Simulation summary

diamond (carbon), -0.8% [001] uniaxial strain by PBEsol → lowest zone-center optical phonon frequency (negative if imaginary) 1316 cm⁻¹, lattice thermal conductivity (κxx + κyy + κzz)/3 at 300 K 2443 W/mK, 300 K lattice thermal conductivity (LTC) transverse to the c axis 2452 W/mK, phonon thermal conductivity along the c-axis at 300 K 2424 W/mK, mean κ_lat of the monoisotopic crystal at T = 300 K 3348 W/mK; vs expt.: unstrained C (diamond, Fd-3m): thermal conductivity 2000 W/(m K) (293 K), thermal conductivity 2000 W/(m K) (type I)